Calculated properties

Na₂Cu₂SeS [No. 187] by r2SCAN → D_calc 4.18 g/cc, decomposition energy (negative if stable) 37 meV per atom, cohesive energy 3.32 eV per atom
orthoferrite YFeO₃ by r2SCAN+rVV10 → D_calc 5.76 g/cc, decomposition energy (negative if stable) -14 meV per atom, cohesive energy 6.44 eV per atom [lab value: density 5.667 g/cm³ (perovskite, from unit-cell volume)]
Na₂CuBi [No. 63] by r2SCAN → D_calc 5.17 g/cc, decomposition energy (negative if stable) 84 meV per atom, cohesive energy 2.35 eV per atom
Ba(SCN)₂ [No. 115] by r2SCAN → D_calc 2.58 g/cc, cohesive energy 5.21 eV per atom
Ta5In [P4/mmm] by PBE → D_calc 15.01 g/cc, cohesive energy 7.12 eV per atom, electronic density of states at the Fermi level N(E_F) 0.80 per eV per atom
Co₃PdH [No. 221] by PBE → D_calc 9.40 g/cc, decomposition energy (negative if stable) 105 meV per atom, cohesive energy 4.14 eV per atom, electronic density of states at the Fermi level N(E_F) 0.86 per eV per atom
K4P3H7 [R3] by r2SCAN → D_calc 1.36 g/cc, decomposition energy (negative if stable) 33 meV per atom, cohesive energy 2.45 eV per atom
Rb₂CaSnPo₄ [No. 10] by r2SCAN+rVV10 → D_calc 6.12 g/cc, decomposition energy (negative if stable) 120 meV per atom, cohesive energy 2.95 eV per atom, electronic density of states at the Fermi level N(E_F) 0.27 per eV per atom
Ra₃MoO₆ [No. 12] by r2SCAN → D_calc 8.03 g/cc, decomposition energy (negative if stable) 6 meV per atom, cohesive energy 5.37 eV per atom
CuCrZrSe₄ [No. 91] by r2SCAN+rVV10 → D_calc 5.75 g/cc, decomposition energy (negative if stable) 4 meV per atom, cohesive energy 4.55 eV per atom
KBaNiGe [No. 63] by r2SCAN → D_calc 3.30 g/cc, cohesive energy 3.22 eV per atom, electronic density of states at the Fermi level N(E_F) 0.689 per eV per atom
CsCu₂I₃ [No. 63] by r2SCAN → D_calc 4.96 g/cc, decomposition energy (negative if stable) 1 meV per atom, cohesive energy 2.78 eV per atom [lab value: density 5.01 g/cm³ (single crystal)]
NaPb2BiTe4 [P1] by r2SCAN+rVV10 → D_calc 7.17 g/cc, cohesive energy 3.03 eV per atom
Ga2AlP2N [I-4m2] by PBEsol → D_calc 3.956 g/cc, average nearest-neighbor distance ⟨d_NN⟩ 2.190 Å, lattice parameter a 3.642 Å, cell length c 15.34 Å, average N-site bond length (4 nearest neighbors) 2.068 Å
Ni(NH3)2Br2 [Imm2] by r2SCAN+rVV10 → D_calc 2.86 g/cc, decomposition energy (negative if stable) 47 meV per atom, cohesive energy 3.38 eV per atom
Zr₃Ti₃B₂S₄ [No. 156] by r2SCAN → D_calc 5.10 g/cc, decomposition energy (negative if stable) 62 meV per atom, cohesive energy 6.06 eV per atom, electronic density of states at the Fermi level N(E_F) 0.36 per eV per atom